First-principles data

HfTi3O8 (Immm)
functional: PBEsol
volume: 10.9 Å³/atom

sodium silver selenide (NaAgSe) (Pnma, No. 62)
functional: r2SCAN
volume: 21.3 Å³/atom

rhenium technetium carbide (Re$_{3}$TcC$_{2}$) (P6$_{3}$/mmc, No. 194)
functional: r2SCAN
volume: 11.4 Å³/atom

Ca-Au-Zn-Sn compound Ca$_{2}$Au$_{3}$Zn$_{4}$Sn (P$\bar{4}$m2, No. 115)
functional: r2SCAN
volume: 20.5 Å³/atom

thallium indium tin bromide (Tl$_{2}$InSnBr$_{5}$) (Cmc2$_{1}$, No. 36)
functional: r²SCAN+rVV10
volume: 35.3 Å³/atom

MgK$_{2}$ZnH$_{5}$F (I4mm, No. 107)
functional: PET-MAD-S 1.6 (machine-learned potential)
volume: 12.2 Å³/atom

Zr$_{3}$Ru$_{3}$Ge$_{2}$Si (P$\bar{6}$2m, No. 189)
functional: r2SCAN
volume: 16.2 Å³/atom

Sc3Co4Pd2In3 (I4/mmm)
functional: r2SCAN
volume: 16.0 Å³/atom

zirconium nickel oxide (Zr$_{3}$NiO) (Cmcm, No. 63), +0.75% biaxial strain in the (010) plane
functional: PBEsol
volume: 15.8 Å³/atom

Fe-Mo-Co compound Fe$_{9}$Mo$_{3}$Co$_{2}$ (Amm2, No. 38), at 15 GPa
functional: PBEsol
volume: 11.1 Å³/atom

Pu2Ti2O5Se2 (I4/mmm)
functional: r2SCAN
volume: 16.1 Å³/atom

rutile NiO$_{2}$, no spin
functional: r2SCAN
volume: 8.7 Å³/atom